At the DFT-r2SCAN level, KTb(CO3)2 [C2/c] (remark: 4f levels left out) shows an energy above hull (E_hull) of 0.0 meV atom⁻¹ and a ρ_calc of 4.03 g/cc.
At the DFT-r2SCAN level, Ca2Cl2S2O8 [C2/m] shows an energy above hull (E_hull) of 78 meV atom⁻¹, a crystal binding energy relative to isolated atoms of 4.52 eV/atom and a ρ_calc of 2.57 g/cc.
At the r2SCAN+rVV10 level, NpAcRb2Te4 [P2/m] shows an energy above hull (E_hull) of 8 meV atom⁻¹, a crystal binding energy relative to isolated atoms of 4.14 eV/atom, a ρ_calc of 5.81 g/cc and a heat of formation with spin-orbit effects included of -1.533 eV/atom.
At the DFT-r2SCAN level, europium hydride bromide [P4/nmm] shows an energy above hull (E_hull) of 0.0 meV atom⁻¹, a crystal binding energy relative to isolated atoms of 3.51 eV/atom and a ρ_calc of 6.21 g/cc.
In the lab, V2O5 (Pmmn) shows a cohesive energy of 5.6292 eV per atom (0 K) and a density of 3.4 g/cm³ (given as relative density). At the r2SCAN+rVV10 level, V2O5 [P1] shows an energy above hull (E_hull) of 105 meV atom⁻¹, a crystal binding energy relative to isolated atoms of 5.85 eV/atom and a ρ_calc of 3.28 g/cc.
According to r2SCAN+rVV10, PrKGeSe4 [P21] (remark: 4f levels left out) has an energy above hull (E_hull) of 0.0 meV atom⁻¹ and a ρ_calc of 4.62 g/cc.
At the DFT-r2SCAN level, Rh3LiCs2F12 [R-3m] shows an energy above hull (E_hull) of 0.0 meV atom⁻¹, a crystal binding energy relative to isolated atoms of 3.95 eV/atom and a ρ_calc of 4.83 g/cc.
At the DFT-r2SCAN level, lithium hydroxychloride [Pnma] shows an energy above hull (E_hull) of 2 meV atom⁻¹, a crystal binding energy relative to isolated atoms of 3.75 eV/atom and a ρ_calc of 1.50 g/cc.
At the r2SCAN+rVV10 level, pyridine iodine monochloride [P21/m] shows an energy above hull (E_hull) of 253 meV atom⁻¹, a crystal binding energy relative to isolated atoms of 4.54 eV/atom, a ρ_calc of 2.23 g/cc and a heat of formation with spin-orbit effects included of -0.095 eV/atom.
According to DFT-r2SCAN, ordered Sn0.5Ge0.5O2 [Cmmm] has an energy above hull (E_hull) of 51 meV atom⁻¹, a crystal binding energy relative to isolated atoms of 4.88 eV/atom, a ρ_calc of 6.62 g/cc and a heat of formation with spin-orbit effects included of -1.788 eV/atom.
Experiment gives Ca2SiO4 (belite) a density of 3.28 g/cm³. At the DFT-r2SCAN level, Ca2SiO4 [C2/c] shows an energy above hull (E_hull) of 57 meV atom⁻¹, a crystal binding energy relative to isolated atoms of 6.16 eV/atom and a ρ_calc of 3.15 g/cc.
At the r2SCAN+U+rVV10 level, Na2Co(H2P2O7)2·4H2O [P21/m] shows an energy above hull (E_hull) of 16 meV atom⁻¹ and a ρ_calc of 2.36 g/cc.
According to r2SCAN+U, Mn5Mg7O12 [P3m1] has an energy above hull (E_hull) of 16 meV atom⁻¹ and a ρ_calc of 4.41 g/cc.
According to DFT-r2SCAN, SnBi2F8 [C2/m] has an energy above hull (E_hull) of 74 meV atom⁻¹, a crystal binding energy relative to isolated atoms of 3.83 eV/atom, a ρ_calc of 7.21 g/cc and a heat of formation with spin-orbit effects included of -2.366 eV/atom.
According to DFT-r2SCAN, Mo2GaTlO8 [P-3m1] has an energy above hull (E_hull) of 6 meV atom⁻¹, a crystal binding energy relative to isolated atoms of 5.22 eV/atom, a ρ_calc of 4.85 g/cc and a heat of formation with spin-orbit effects included of -1.961 eV/atom.
At the r2SCAN+U level, Ag2Mn3Cl8 [R-3m] shows an energy above hull (E_hull) of 10 meV atom⁻¹ and a ρ_calc of 3.59 g/cc.